First-principles data

Task: estimate the r²SCAN+rVV10 result for the TaSe2–single-layer GaSe interface.
Answer: unrelaxed interfacial cleavage energy 0.249 J m⁻², equilibrium interlayer distance deq 3.477 angstrom, work function Φ of the contact 5.610 eV and VL shift on addition of the two-dimensional layer -0.233 eV

Task: estimate the r²SCAN+rVV10 result for the Cd(0001)–single-layer MoSSe (S side down) interface.
Answer: unrelaxed interfacial cleavage energy 0.500 J m⁻², equilibrium interlayer distance deq 3.071 angstrom, work function Φ of the contact 3.861 eV and VL shift on addition of the two-dimensional layer 0.050 eV

Q: What does r²SCAN+rVV10 give for the Cd(0001)–single-layer ZrS3 interface?
A: The unrelaxed interfacial cleavage energy is 0.484 J m⁻², the equilibrium interlayer distance deq is 3.167 angstrom, the work function Φ of the contact is 3.886 eV and the VL shift on addition of the two-dimensional layer is 0.819 eV.

Task: estimate the r²SCAN+rVV10 result for the Sn(100)–single-layer MoS2 interface.
Answer: unrelaxed interfacial cleavage energy 0.405 J m⁻², equilibrium interlayer distance deq 3.29 angstrom, work function Φ of the contact 4.24 eV and VL shift on addition of the two-dimensional layer 0.432 eV

Q: What does r²SCAN+rVV10 give for the NiSi2(111)–single-layer Sb2Te3 interface?
A: The unrelaxed interfacial cleavage energy is 0.535 J m⁻², the equilibrium interlayer distance deq is 2.673 angstrom, the work function Φ of the contact is 4.609 eV and the VL shift on addition of the two-dimensional layer is -0.250 eV.

Q: What does r²SCAN+rVV10 give for the HfN(100)–single-layer BiOI interface?
A: The unrelaxed interfacial cleavage energy is 1.01 J m⁻², the equilibrium interlayer distance deq is 3.03 angstrom, the work function Φ of the contact is 2.25 eV and the VL shift on addition of the two-dimensional layer is 1.71 eV.

Task: estimate the r²SCAN+rVV10 result for monolayer PdS2 on CoSi2(110) (remark: the sheet didn't stay whole).
Answer: unrelaxed interfacial cleavage energy 1.41 J m⁻², equilibrium interlayer distance deq 2.18 angstrom, work function Φ of the contact 5.01 eV and VL shift on addition of the two-dimensional layer 0.241 eV

Q: What does r²SCAN+rVV10 give for the VTe2–single-layer WSi2N4 interface?
A: The unrelaxed interfacial cleavage energy is 0.300 J m⁻², the equilibrium interlayer distance deq is 3.602 angstrom, the work function Φ of the contact is 4.698 eV and the VL shift on addition of the two-dimensional layer is -0.143 eV.